Calculated properties

## uranium tetraboride [P4/mbm]
hybrid DFT (HSE06) results
spin moment at the U site: 1.95 Bohr magnetons

## uranium disilicide [I4<sub>1</sub>/amd]
r2SCAN+D4 results
spin moment at the U site: 2.11 Bohr magnetons